Simulation summary

[r2SCAN with hybrid band edges] a-Sn0.5Ti0.5O1.45N0.36/GaN interface (remark: a learned potential made the glass): hole barrier = 0.023 eV
[r²SCAN] Co5NiAl6 [Cmmm], in the Ru5NiAl6 lattice: mean distance to the nearest neighbour = 2.551 Å, mean distance from the Co site to its 8 nearest neighbours = 2.563 Å
[r²SCAN] double perovskite Sr2LuIrO6, (0 0 1) surface, top layer O, then 2 Sr: work function = 2.81 eV
[r2SCAN+rVV10] InZr2S4 [Cm]: density = 4.09 g/cm³, energy above competing phases = 40 meV/atom, cohesive energy = 5.36 eV/atom, states at Fermi level = 0.36 per eV per atom
[r2SCAN+rVV10] Ru(11-20)–1L SnS2 interface (remark: the sheet didn't stay whole): unrelaxed work of separation = 7.06 J/m², spacing = 1.24 Å, work function of the contact = 4.44 eV, change of vacuum level on adding the sheet = 1.21 eV
[LDA] full-Heusler Co2FeSi, (001) plane strained biaxially by +2.25%: lowest optical phonon at the zone centre (negative if imaginary) = 139.0 cm⁻¹
[rev-vdW-DF2] PtSeSO8 [Cm], +1.6% biaxial strain parallel to (010), zero out-of-plane strain: energy relative to the unstrained cell = 1.601 meV/atom, mean in-plane stress, positive in tension = 0.963 GPa
[r²SCAN] Co2MnSe4 [Fd-3m]: mean spins with what they induce (Mn) = 4.87 μB
[r²SCAN] MgSnSe2 [R-3m]: isochoric specific heat at 298 K = 0.321 J/(g K)
[r²SCAN] Ge: bulk modulus = 71 GPa [experiment: bulk modulus 74.9 GPa (diamond, 0 K)]
[r2SCAN with spin–orbit coupling] Cu3AsSeS3 [Cm] (remark: The undoped crystal's own electrons and holes change the coefficient by 10 μV/K or more up to 10²⁰ per cm³ at 300 K, up to 10²¹ at 600 K and up to 10²¹ at 900 K, and the second set's often at heavier doping and lower temperature too. Those values hang on the overlap, and on giving electrons and holes the same relaxation time. r2SCAN can close a real gap. HSE06 gives these bands a gap of 0.39 eV): undoped conductivity over relaxation time (best conducting, 300 K) = 14 ×10¹⁸ per Ω m s, undoped conductivity over relaxation time (best conducting, 600 K) = 19 ×10¹⁸ per Ω m s, undoped conductivity over relaxation time (best conducting, 900 K) = 27 ×10¹⁸ per Ω m s, undoped conductivity over relaxation time (second, 300 K) = 13 ×10¹⁸ per Ω m s, undoped conductivity over relaxation time (second, 600 K) = 19 ×10¹⁸ per Ω m s, undoped conductivity over relaxation time (second, 900 K) = 26 ×10¹⁸ per Ω m s
[r2SCAN+U] LuCoO2 [R-3m]: distance to the next valence band of its spin = 0.93 eV
[HSE06] Be(NH3)2F2 [P21/c]: calculated band gap = 8.15 eV
[r2SCAN+rVV10] Rb2NiAs2 [Cmcm]: distance to the next valence band = 0.52 eV
[r²SCAN] Zr2FePtBi2 [I-42d], T = 600 K: median free path (heat carriers) = 29 nm, median speed (heat carriers) = 2.1 km/s, median lifetime (heat carriers) = 12 ps
[r²SCAN] ordered Hf0.5Ti1.5InC [P3m1]: resistivity times mean free path along worst axis = 84.7 ×10⁻¹⁶ Ω m²